Formula & Symmetry & Case & Functional & Remark & Result \\
\hline
ScPd$_{3}$Be & Pm-3m & - & r2SCAN & - & volume 15 Å³ per atom \\
NiZn & Pmma & - & PBEsol & - & density 8.97 g/cm³; states at Fermi level 0.41 per eV per atom \\
ScSe (scandium monoselenide) & P6$_{3}$/mmc & keeping the ScTe lattice & PBEsol & - & elastic constant C13 22.64 GPa; elastic constant C33 70.14 GPa; elastic constant C44 32.46 GPa; Drude plasma energy (mean over directions) 2.992 eV; Drude plasma energy (in the basal plane) 2.670 eV; Drude plasma energy (along c) 3.549 eV \\
Na2Sr2PbO5 & Cm & - & HSE06 & - & theoretical least direct gap 2.73 eV \\
Cs$_{3}$GaF$_{6}$ & C2/m & - & r2SCAN & - & theoretical least direct gap 7.08 eV \\
Ta$_{6}$SnSb & Pm-3 & - & MS2 & - & density of states within about 0.4 eV of the Fermi level 0.830 states/eV per atom \\
Hg$_{2}$Ta$_{2}$SeS$_{3}$ & Pc & wavelength: 1016, thickness: 10 & r²SCAN+rVV10 & - & contrast of the reflectance between polarisations at 1016 nm 73 points \\
Li3YSb2 & P-3m1 & - & r2SCAN & - & net moment 0.0 μB per atom \\
C₂CeFe₂ & Fddd, No. 70 & - & r2SCAN & the magnetic order is undecided & largest atomic moment 0.44 μB; magnetisation 0.11 T; size of the spin polarisation at Fermi level 14 %; lead of parallel spins over the best other order 0.0 meV per magnetic atom \\
Ce$_{2}$Mo$_{3}$O$_{10}$ & I4/mmm & - & r²SCAN+U & - & density 6.24 g/cm³; energy above competing phases 151 meV/atom; states at Fermi level 0.07 per eV per atom \\
CoNiGa$_{2}$ & Fm-3m & - & r2SCAN & - & net moment 0.3 μB per atom \\
Pb$_{3}$BiF$_{9}$ & Pm-3m & - & r2SCAN & - & energy of formation -2.5 eV per atom \\
Ti$_{5}$SiTe$_{2}$ & I4/mcm & - & r2SCAN & - & bulk modulus 129 GPa \\
alpha-sodium hydroxide & - & - & HSE06 & - & theoretical band gap 5.0 eV \\
TaNbN2 & P-3m1 & - & PBE & doubtful: it includes the strain energy of another functional's geometry & energy of formation -1.2 eV per atom \\
Nb$_{2}$WAu$_{2}$ & P4/nmm & - & r2SCAN & - & volume 17 Å³ per atom \\
Zn2STe & P-4m2 & +3.6% biaxial strain in the (001) plane, other dimensions held & TASK & - & hole mass (harmonic mean over directions) 0.339 m_e \\
LiBa$_{2}$SbTe & P-6m2 & - & r²SCAN+rVV10 & - & lowest optical vibration at Γ 62 cm⁻¹; highest vibration at Γ, with the longitudinal shift 345 cm⁻¹; mean frequency of the polar vibrations 92 cm⁻¹ \\
beta-diantimony tetroxide & C2/c & - & r2SCAN & - & electronic permittivity 4.83 \\
Gd$_{2}$CSe & R-3m & - & PBE & - & energy of formation -1.1 eV per atom \\
CsIr$_{2}$P$_{2}$ & I4/mmm & - & r2SCAN & - & resistivity at 300 K 22 μΩ cm \\
BeHfO$_{3}$ & R-3c & - & PBE & - & net moment 0.0 μB per atom \\
delafossite CuInO2 & R-3m & - & PBEsol & - & lowest optical phonon at the zone centre (negative if imaginary) 125.5 cm⁻¹; mean lattice thermal conductivity at 300 K 26.79 W/(m K); lattice thermal conductivity across the c axis at 300 K 23.43 W/(m K); lattice thermal conductivity along the c axis at 300 K 33.51 W/(m K); mean lattice thermal conductivity at 300 K with a single isotope of each element 27.43 W/(m K) \\
Zr$_{2}$SiOS$_{2}$ & P4/nmm & - & PBE & - & bulk modulus 142 GPa \\